{"compound": "Al₄Mg₈La", "space_group": "I4/mmm", "method": "DFT (r2SCAN)", "ε2 at 3 eV excluding the intraband (Drude) term": 9.6, "ε2 at 5 eV excluding the intraband (Drude) term": 2.6}
{"compound": "La7Al", "space_group": "Fm-3m", "method": "DFT (r2SCAN)", "ε2 at 0.5 eV excluding the intraband (Drude) term": 162, "ε2 at 0.75 eV excluding the intraband (Drude) term": 96, "ε2 at 1 eV excluding the intraband (Drude) term": 80, "ε2 at 1.25 eV excluding the intraband (Drude) term": 46, "ε2 at 1.5 eV excluding the intraband (Drude) term": 30, "ε2 at 2 eV excluding the intraband (Drude) term": 25}
{"compound": "AuCo₂Nb₂", "space_group": "P4/mbm", "method": "DFT (r2SCAN)", "ε2 at 3 eV excluding the intraband (Drude) term": 28, "ε2 at 5 eV excluding the intraband (Drude) term": 11}
{"compound": "LaPtCuGe2", "space_group": "P4/nmm", "method": "DFT (r2SCAN)", "ε2 at 3 eV excluding the intraband (Drude) term": 12, "ε2 at 5 eV excluding the intraband (Drude) term": 6.9}
{"compound": "RhMg₄Ge", "space_group": "C2/c", "method": "DFT (r2SCAN)", "ε2 at 3 eV excluding the intraband (Drude) term": 13, "ε2 at 5 eV excluding the intraband (Drude) term": 4.5}
{"compound": "Pt₂MgCa₈", "space_group": "C2/m", "method": "DFT (r2SCAN)", "ε2 at 3 eV excluding the intraband (Drude) term": 3.1, "ε2 at 5 eV excluding the intraband (Drude) term": 3.4}
{"compound": "SnLa₄PTe₂", "space_group": "P2/m", "method": "r2SCAN+rVV10", "ε2 at 0.5 eV excluding the intraband (Drude) term": 1.9, "ε2 at 0.75 eV excluding the intraband (Drude) term": 2.1, "ε2 at 1 eV excluding the intraband (Drude) term": 4.7, "ε2 at 1.25 eV excluding the intraband (Drude) term": 8.0, "ε2 at 1.5 eV excluding the intraband (Drude) term": 8.3, "ε2 at 2 eV excluding the intraband (Drude) term": 6.1}
{"compound": "ScRhGa5", "space_group": "P4/mmm", "method": "DFT (r2SCAN)", "ε2 at 3 eV excluding the intraband (Drude) term": 18, "ε2 at 5 eV excluding the intraband (Drude) term": 9.4}
{"compound": "Au₄CuY₅", "space_group": "P4/mmm", "method": "DFT (r2SCAN)", "ε2 at 0.5 eV excluding the intraband (Drude) term": 54, "ε2 at 0.75 eV excluding the intraband (Drude) term": 49, "ε2 at 1 eV excluding the intraband (Drude) term": 31, "ε2 at 1.25 eV excluding the intraband (Drude) term": 12, "ε2 at 1.5 eV excluding the intraband (Drude) term": 6.2, "ε2 at 2 eV excluding the intraband (Drude) term": 5.0}
{"compound": "Ga₂MoNb₂", "space_group": "P4/mbm", "method": "DFT (r2SCAN)", "ε2 at 3 eV excluding the intraband (Drude) term": 20, "ε2 at 5 eV excluding the intraband (Drude) term": 11}
{"compound": "ordered Mg₀.₂₅Zn₀.₇₅Au", "space_group": "P4/mmm", "method": "DFT (r2SCAN)", "ε2 at 0.5 eV excluding the intraband (Drude) term": 41, "ε2 at 0.75 eV excluding the intraband (Drude) term": 17, "ε2 at 1 eV excluding the intraband (Drude) term": 22, "ε2 at 1.25 eV excluding the intraband (Drude) term": 16, "ε2 at 1.5 eV excluding the intraband (Drude) term": 11, "ε2 at 2 eV excluding the intraband (Drude) term": 15}
{"compound": "TiPd4Pt3", "space_group": "Immm", "method": "DFT (r2SCAN)", "ε2 at 3 eV excluding the intraband (Drude) term": 17, "ε2 at 5 eV excluding the intraband (Drude) term": 4.8}